Simulation summary

crystal, symmetry, system, functional, min. optical phonon freq. at Γ (imag. as negative) [cm^-1]
CsTiO6Cl, P312, -, MACE-MPA-0 (machine-learned potential), -411.8
tetragonal Nb₂IrPt₅, I4/mmm, "-3% uniaxial strain along [100], other dimensions held", PET-OMat-S (machine-learned potential), 67.81